compound  space group  functional  result
ordered Ge0.5Si0.5O2  P2/c, monoclinic  MACE-MPA-0 (machine-learned potential)  cell volume V (12 atoms) 104.2 Å³
SrWO4  P2/c, monoclinic  PET-OMat-S (machine-learned potential)  cell volume V (12 atoms) 178.1 Å³
K3MnGa2O6(OH)4  C2, monoclinic  DFT-r2SCAN  cell volume V (40 atoms) 555.2 Å³; volume per atom 13.88 Å³
Ba3SiO5  I4/mcm  DFT-HSE06  cell volume V 599.8 Å³; number of atoms in the cell 36; volume per atom 16.66 Å³